Computed values

Within r²SCAN, RhAuAl2 in Amm2, orthorhombic is found to have a maximum ρλ over the transport axes of 15.4 ×10⁻¹⁶ Ω m².